Ru2NbN3 in P-3m1 by PBE => cell volume V 60.47 Å³, number of formula units Z 1
Hg2ZnS3 in C2, No. 5 by PET-OMat-S (machine-learned potential) => unit-cell volume 306.5 Å³, number of atoms in the cell 12
Cd2ZnTe3 in Cc, No. 9 by rev-vdW-DF2 => volume of the unit cell (24 atoms) 790.6 Å³
NbCu5 in P6322, No. 182 by PET-MAD-S 1.6 (machine-learned potential) => unit-cell volume 152.7 Å³, number of atoms in the cell 12
Fe5Ga in Cmmm by r²SCAN => volume of the conventional unit cell (12 atoms) 145.3 Å³
Sr4Bi2O in I4mm, No. 107 by r2SCAN+rVV10 => volume of the unit cell (Z = 2) 437.1 Å³
NaSb(PO4)2 in C2/m, No. 12 by r²SCAN => cell volume (Z = 2) 308.2 Å³
TlUTe2Cl in P21/m, No. 11 by r2SCAN+rVV10 => unit cell volume 358.2 Å³, number of formula units Z 2, volume per atom 35.82 Å³
Bi4SeS in P3m1 by rev-vdW-DF2 => unit cell volume (12 atoms) 362.1 Å³
Sb4S2Te3Se in Pm by PET-MAD-S 1.6+D3(BJ) (machine-learned potential) => unit cell volume 292.4 Å³, number of formula units Z 1
KLaHgBr6 in P-31c by r2SCAN+rVV10 => unit cell volume (18 atoms) 651.6 Å³
Rh7Pt3Sn2 in P-3m1, No. 164 by r²SCAN => unit cell volume 361.7 Å³, number of atoms in the cell 24, volume per atom 15.07 Å³
KLi2LaBr6 in R3 by r²SCAN => cell volume V (hexagonal axes) 911.6 Å³, number of formula units Z 3
Sr2SCl2 in P-3m1, No. 164 by PET-OMat-S+D3(BJ) (machine-learned potential) => volume of the unit cell 142.6 Å³, number of formula units Z 1
Mn3VRh4 in Im-3m, No. 229 by PBEsol => unit cell volume 214.4 Å³, number of atoms in the cell 16
Ti3NbC2 in R-3m, No. 166 by HSEsol+SOC => unit-cell volume (hexagonal axes, 36 atoms) 467.7 Å³